r2SCAN gives CaZrSb2 in R-3m a unit cell volume (hexagonal axes, 12 atoms) of 339.5 Å³. LDA predicts that SrZnO2 in P3_121 has a unit cell volume of 174.4 Å³, a number of atoms in the cell of 12 and a volume per atom of 14.54 Å³. r2SCAN predicts that Mg2ZnWO6 in R3 has a unit cell volume (hexagonal axes) of 321.0 Å³ and a number of formula units Z of 3. LDA predicts that Mg2Ga2O5 in R3m has a unit cell volume (hexagonal axes, Z = 3) of 287.4 Å³. PBEsol gives PtNiSi2 in Pm a unit cell volume (Z = 4) of 214.4 Å³. r2SCAN+rVV10 predicts that ordered RuI2.5Br0.5 in Amm2 has a unit cell volume of 511.4 Å³, a number of atoms in the cell of 16 and a volume per atom of 31.96 Å³. SevenNet-0+D3(BJ) (machine-learned potential) gives LiBF4 in Cmcm a unit cell volume of 253.0 Å³ and a number of formula units Z of 4. PBE gives CrCo4Al3 in Im-3m a unit cell volume of 185.6 Å³ and a number of atoms in the cell of 16.